DFT results

| Crystal | Space group | Theory | Interband ε2 (3 eV) | Interband ε2 (5 eV) |
|---|---|---|---|---|
| tetragonal CaLa3Cu4 | P4/mmm, tetragonal | r²SCAN | 8.6 | 7.7 |